DFT results

Task: estimate the DFT (r2SCAN) result for Ta<sub>2</sub>Ni<sub>9</sub>Ge [P4/mmm, No. 123].
Answer: volume of the unit cell 140.9 Å³, number of formula units Z 1 and volume per atom 11.74 Å³

Task: estimate the r2SCAN+rVV10 result for Mg2Al2Te2SeS2 [P-3m1].
Answer: unit-cell volume (Z = 1) 222.3 Å³